Calculated properties

SnGeSe2 (No. 6)
functional: vdW-DF3-opt2
net moment: 0.00 μB/formula unit